1. hafnia (HfO2) (Pca21, #29), Si–Mg complex (Si_{Hf}–Mg_{Hf}): r2SCAN (remark: the host may rearrange around Mg_Hf–Si_Hf(0)) metastable (0/-1) CTL above the VBM 1.17 eV